First-principles data

| formula | space group | system | method | remark | result |
|---|---|---|---|---|---|
| AlMg₈ | I4/mmm | - | PBEsol | - | bulk modulus 40 GPa |
| CsRbAuSb | P21/m | on the lattice of CsRbAgSb | PBEsol | without LO-TO splitting | highest Γ-point phonon frequency 176 1/cm |